First-principles data

1. ZrY<sub>5</sub> [Amm2]: DFT-r2SCAN spontaneous magnetization 0.16 T, electron spin polarisation at ε<sub>F</sub> -12 %
2. Nb<sub>2</sub>GaScO<sub>8</sub> [P-1], superlattice, 2/2 stacking: DFT-HSE06 mass density 5.351 g/cm3, mean NN distance 1.922 Å, a-axis lattice constant 4.711 Å, b 5.633 Å, unit-cell parameter c 10.02 Å, mean separation ⟨d⟩ between scandium and its 6 closest neighbors 2.111 Å
3. film of Y<sub>3</sub>Al<sub>5</sub>O<sub>12</sub>(110) (Ia-3d) on ErNiSb(110) (F-43m): r²SCAN+rVV10 with HSE06 band edges (remark: 4f levels left out) valence band offset of Y<sub>3</sub>Al<sub>5</sub>O<sub>12</sub> with respect to ErNiSb -4.61 eV, conduction band offset of Y<sub>3</sub>Al<sub>5</sub>O<sub>12</sub> with respect to ErNiSb 1.24 eV
4. Pu<sub>2</sub>GdH<sub>8</sub> [Immm]: DFT-r2SCAN d<sub>NN</sub>(Gd–H) 2.22 Å, d<sub>NN</sub>(Pu–H) 2.28 Å, distance between nearest hydrogen atoms 2.31 Å
5. plutonium(IV) selenite [P2<sub>1</sub>/c]: DFT-r2SCAN Pu RMS displacement per axis at 298 K 0.083 Å, Se RMS displacement per axis at 298 K 0.091 Å, O RMS displacement per axis at 298 K 0.121 Å
6. gallium mononitride [I432]: GW (G₀W₀@r²SCAN) computed bandgap 3.0 eV [observed: GaN (hexagonal, P63mc): band gap = 3.44 eV (298 K)]
7. CdSnAsP [I212121], at 300 K: r²SCAN+rVV10 median mean free path (MFP) of heat-conducting phonons 310 nm, median group velocity of heat-carrying phonons 2.2 km/s, median τ of heat-carrying phonons 140 ps
8. HfTe<sub>3</sub>(001) (P2<sub>1</sub>/m)/HfO<sub>2</sub>(111) (P2<sub>1</sub>/c) stack: r²SCAN+rVV10 shortest nearest-neighbour distance across the interface 3.19 Å, interface dipole Δ -0.850 eV